## Ga3Al3P4N2 in No. 156
PBE0 results
unit cell volume: 201.9 Å³
number of formula units Z: 1
volume per atom: 16.82 Å³

## AlTa2N3 in No. 194
r2SCAN results
unit cell volume (Z = 2): 118.4 Å³
volume per atom: 9.870 Å³

## Nb in No. 229
MEAM (force field) results
unit cell volume: 36.02 Å³
number of atoms in the cell: 2

## Rb6BrF5 in No. 12
r2SCAN+rVV10 results
unit cell volume (24 atoms): 593.5 Å³
volume per atom: 24.73 Å³

## KBBr4 in Pnna
r2SCAN results
unit cell volume (24 atoms): 755.3 Å³

## SnPtSe4 in No. 164
r2SCAN+D3(BJ) results
unit cell volume (Z = 1): 142.4 Å³

## Cr2V4O13 in No. 69
PBE+U results
unit cell volume (76 atoms): 907.4 Å³

## Ra3RuO6 in C2/m
r2SCAN results
unit cell volume: 712.8 Å³
number of formula units Z: 4

## Mo2N in No. 136
PET-OMAD-S (machine-learned potential) results
unit cell volume (6 atoms): 72.62 Å³

## LiAgRhCl6 in No. 163
r2SCAN results
unit cell volume (Z = 2): 379.8 Å³

## Sc2Hf3N4 in No. 12
r2SCAN results
unit cell volume (Z = 2): 230.4 Å³
volume per atom: 12.80 Å³

## ordered Cd0.2Mg0.8S0.6Se0.4 in No. 160
PBEsol results
unit cell volume (hexagonal axes, 30 atoms): 730.7 Å³
volume per atom: 24.36 Å³

## LiCr(TeO3)2 in No. 143
r2SCAN+U results
unit cell volume: 137.5 Å³
number of atoms in the cell: 10

## MgZnGa in No. 187
r2SCAN results
unit cell volume: 52.23 Å³
number of atoms in the cell: 3

## NiCuAl2 in No. 10
PET-OMat-S (machine-learned potential) results
unit cell volume: 51.93 Å³
number of formula units Z: 1

## Ru3Ni in Pmm2
rev-vdW-DF2 results
unit cell volume: 52.03 Å³
number of formula units Z: 1

## ZrGeTe4 in No. 36
vdW-DF-cx results
unit cell volume: 688.3 Å³
number of atoms in the cell: 24
volume per atom: 28.68 Å³

## InGa5P4As2 in P3m1
PET-OMat-S (machine-learned potential) results
unit cell volume: 272.6 Å³
number of atoms in the cell: 12
volume per atom: 22.71 Å³

## InSbO2F4 in C2/m
r2SCAN+rVV10 results
unit cell volume: 448.6 Å³
number of atoms in the cell: 32

## HfMnGa in I4mm
LDA results
unit cell volume (Z = 2): 87.65 Å³

## CsLaTe2 in No. 166
r2SCAN+rVV10 results
unit cell volume (hexagonal axes, 12 atoms): 514.3 Å³

## SrCaIr4Ge4 in Cmmm
MACE-MPA-0 (machine-learned potential) results
unit cell volume: 379.5 Å³
number of formula units Z: 2
volume per atom: 18.97 Å³

## GaIn2BP4 in No. 6
r2SCAN results
unit cell volume (8 atoms): 162.0 Å³
volume per atom: 20.25 Å³

## MgZrRuRh in P-42m
PET-MAD-S 1.6 (machine-learned potential) results
unit cell volume (16 atoms): 256.1 Å³